Simulation summary

- CH2ClI [Pna21]: r2SCAN+D3(BJ) volume of the unit cell 792.6 Å³, number of formula units Z 8